{"formula": "orthorhombic SnTbGe", "sg": "Cmcm", "xc": "r2SCAN", "electrons per atom (filled shells, Tb 5d)": 2.2, "band centre from the Fermi level (filled shells, Tb 5d) [eV]": -2.20, "electrons per atom (filled shells, Sn 5s)": 1.4, "band centre from the Fermi level (filled shells, Sn 5s) [eV]": -7.18, "electrons per atom (filled shells, Sn 5p)": 2.6, "band centre from the Fermi level (filled shells, Sn 5p) [eV]": -2.68}
{"formula": "InGa3P2Sb2", "sg": "P3m1", "case": "+3% biaxial strain in the (0001) plane", "xc": "optB88-vdW", "density of states within about 0.2 eV of the Fermi level [states/eV per atom]": 0.056}